Simulation summary

DFT (r2SCAN) run on SnNbF6 (C2/m) finished: effective density of states in the valence band at 300 K = 1.4e+20 cm⁻³, energy separation between the spin-up and spin-down valence-band maxima = 2.82 eV
DFT (r2SCAN) run on RbNaAgH3 (P21/m) finished: hole effective mass along b = 0.55 m0, hole mass m_h at 5 degrees from [101] = 3.9 m0, hole mass m_h at 5 degrees from [10−1] = 7.4 m0
DFT (r2SCAN) run on MgTiCo2 (P4/mmm) finished: largest local spin moment inside an integration sphere = 1.03 μ_B, ΔE (lowest non-altermagnetic order minus lowest altermagnetic order) = -25 meV per magnetic atom
DFT (r2SCAN) run on CaSc4Ga5 (P4/mmm), (101) surface, 9.9 Å film finished: computed energy gap = 0.00 eV
vdW-DF-cx run on Nb5CN4 (P-6m2) finished: ΔH_f = -1.35 eV/atom
DFT (PBEsol) run on CsCd4P3 (P4/mmm) finished: θ_D from the mean sound velocity = 203.0 K
DFT (PBEsol) run on Li2RhO2F (P-3m1) finished: lowest zone-center optical phonon frequency (negative if imaginary) = 111.5 cm^-1, direction-averaged optical dielectric constant = 5.253, n_∞ (orientational average) = 2.292, optical birefringence (extraordinary minus ordinary) = -0.766
r²SCAN with HSE06 band edges run on BaMg3TiN4 (Cm), titanium-on-magnesium antisite defect (Ti_Mg), Wyckoff site 2a, x = 0.65, y = 0, z = 0.83 finished: number of unpaired electrons in the +2 charge state = 0.00, number of unpaired electrons in the +1 charge state = 1, number of unpaired electrons in the 0 charge state = 2
DFT (r2SCAN) run on MgIrIn (Fddd) finished: interband imaginary permittivity ε″ at 3 eV = 9.2, interband imaginary permittivity ε″ at 5 eV = 9.8
DFT (r2SCAN) run on 6H-BaRuO3 finished: plasma frequency ω_p = 1.54 eV, v_F,rms = 2.30 ×10⁵ m/s, ρλ = 51.4 ×10⁻¹⁶ Ω m², smallest intraband plasma frequency = 1.24 eV, Drude plasma energy (maximum over directions) = 2.01 eV, product of resistivity and electron mean free path along the most favourable axis = 32.0 ×10⁻¹⁶ Ω m²
r²SCAN+rVV10 run on a-Hf18.18La18.18O63.64 (remark: a learned potential made the glass; this method failed its lab check; its conductivities tend to be low) finished: harmonic (Allen-Feldman) thermal conductivity at 600 K = 0.860 W/(m K)
r²SCAN with spin–orbit coupling run on Cu3VTeS3 (R3m) (remark: The undoped crystal's own electrons and holes change the coefficient by 10 μV/K or more up to 10¹⁸ per cm³ at 900 K, and the second set's often at heavier doping and lower temperature too. Those values hang on the gap, and on giving electrons and holes the same relaxation time. r2SCAN usually makes a gap too narrow. HSE06 gives these bands a gap of 1.56 eV) finished: S_a (undoped, 600 K) = 487 μV/K, S_a (undoped, 900 K) = 401 μV/K, intrinsic c-axis thermopower at 600 K = 492 μV/K, intrinsic c-axis thermopower at 900 K = 376 μV/K
vdW-DF-cx run on Al3B2As5 (Cm), neutral arsenic vacancy (V_As) (next to 1 B), 30 atoms/cell finished: computed highest occupied to lowest unoccupied eigenvalue gap = 0.000 eV
DFT (PBEsol) run on In2AlAsSb2 (I-4m2), +3% (001) biaxial strain finished: lowest zone-center optical phonon frequency (negative if imaginary) = 45.02 cm^-1, Tr(κ_L)/3 at 300 K = 11.42 W/(m K), in-plane (⊥ c) lattice thermal conductivity at 300 K = 12.83 W/(m K), orientation-averaged phonon thermal conductivity at 300 K for isotopically pure material = 11.48 W/(m K)
DFT (r2SCAN) run on Ta10Nb (C2/m) finished: optical absorption per unit volume of a small spherical particle in water between 400 and 700 nm = 19 μm²/μm³, optical absorption per unit volume of a small spherical particle in water between 700 and 1350 nm = 3.6 μm²/μm³
r²SCAN+U run on Ra3CoTa2O9 (P-3m1) finished: ΔH_f = -3.05 eV/atom